| Formula | Symmetry | System | Functional | Remark | Result | experiment |
|---|---|---|---|---|---|---|
| CsPuTeO6 | Imma | - | r2SCAN meta-GGA | - | rms displacement of Te along the a axis at 298 K 0.056 Å; rms displacement of Te along the b axis at 298 K 0.072 Å; u_rms of Te along c at 298 K 0.062 Å; rms displacement of O along the a axis at 298 K 0.100 Å; rms displacement of O along the b axis at 298 K 0.110 Å; u_rms of O along c at 298 K 0.104 Å | - |
| Immm V3B4(001) on R3m KBrO3(11-20) | - | - | r2SCAN+rVV10 | this method failed a lab check: work of separation | work of separation per unit area 5.16 J/m² | - |
| Be(OH)2 | P212121 | - | r2SCAN meta-GGA | - | E_f -1.8 eV per atom | formation enthalpy -216.5 kcal/mol (beta, 298 K) |
| Ta2FeCoRh2Zn2 | P-4m2 | - | r2SCAN meta-GGA | - | absorption cross section per unit volume of a small sphere in water from 400 to 700 nm 8.9 μm²/μm³; absorption cross section per unit volume of a small sphere in water from 700 to 1350 nm 4.4 μm²/μm³ | - |
| Ga2Al2GeO8 | C2/m | - | r2SCAN meta-GGA | - | V_zz(Ga) 3.82 ×10²¹ V/m²; η_Q(Ga) 0.91; unsigned quadrupole coupling constant (QCC) of Ga 15.8 MHz; highest-frequency Ga NQR line 8.92 MHz; V_zz(Al) 0.90 ×10²¹ V/m²; η_Q(Al) 0.90 | - |
| Co(IO3)2 | P21 | at a temperature of 600 K | r2SCAN meta-GGA | - | phonon thermal conductivity in the a direction inside one 100 nm grain 1.4 W/(m·K); grain-interior phonon thermal conductivity parallel to b at 100 nm grain size 0.76 W/(m·K); lattice thermal conductivity along the c axis within a single 100 nm grain 1.3 W/(m·K) | - |
| CsSb2F7 | C2/c | - | r2SCAN shifted to the HSE06 gap | - | 589 nm refractive index for polarization 38° off the c-axis 1.60; index of refraction for b-polarized light (589 nm) 1.65; RI at 589 nm (vibration direction 37° from a) 1.67 | - |
| Hf4N3 | C2/m | - | r2SCAN meta-GGA | - | number of electrons in occupied 5d states per Hf atom 2.6; centroid of the occupied Hf 5d PDOS (E_F = 0) -3.35 eV; number of electrons in occupied 2p states per N atom 4.1; centroid of the occupied N 2p PDOS (E_F = 0) -5.42 eV | - |
| Tl2PdF8 | C2/m | - | r2SCAN meta-GGA | - | average Bader volume per Tl atom 14.7 Å3; average Bader volume per Pd atom 14.5 Å3; average Bader volume per F atom 14.1 Å3 | - |
| Na2ZnO2 | P21/c | - | r2SCAN meta-GGA | - | pressure derivative of the band gap 38.1 meV/GPa; calculated volume deformation potential of the band gap a_V -2.55 eV; calculated dE_g^dir/d ln V -2.55 eV; bulk modulus 66.9 GPa | - |
| Zn2Ge2As3P | C2 | - | r2SCAN + SOC | The undoped crystal's own electrons and holes change the coefficient by 10 μV/K or more up to 10¹⁸ per cm³ at 900 K, and the second set's often at heavier doping and lower temperature too. Those values hang on the gap, and on giving electrons and holes the same relaxation time. r2SCAN usually makes a gap too narrow. HSE06 gives these bands a gap of 1.30 eV | Seebeck coefficient α (undoped, direction of maximum σ, T = 600 K) -432 μV K⁻¹; Seebeck coefficient α (undoped, direction of maximum σ, T = 900 K) -273 μV K⁻¹; thermoelectric power of the undoped crystal along its second-best conducting axis at 600 K -329 μV K⁻¹; thermoelectric power of the undoped crystal along its second-best conducting axis at 900 K -200 μV K⁻¹; Seebeck coefficient S of the undoped material at 600 K along the principal axis of lowest conductivity -412 μV K⁻¹; Seebeck coefficient S of the undoped material at 900 K along the principal axis of lowest conductivity -257 μV K⁻¹ | - |
| anticotunnite Li2S | - | - | MACE-MPA-0+D3(BJ) (machine-learned potential) | - | E_f -1.4 eV per atom | Li2S (Fm-3m): formation enthalpy -441.4 kJ/mol (298.15 K) |
| SrCaGa2Al2 | P-3m1 | - | r2SCAN meta-GGA | - | E_f -0.5 eV per atom | - |
| trirutile Al2TeO6 | - | - | r2SCAN meta-GGA | - | shear elastic modulus 147 GPa; Young's modulus (Y) 362 GPa | - |
| MoSn3S6Se2 | C2/m | - | rev-vdW-DF2 | - | mean atomic volume 25 Å^3/atom | - |
| SrCa3U2N6 | C2/m | - | r2SCAN meta-GGA | - | net spin moment 0.0 μB/atom | - |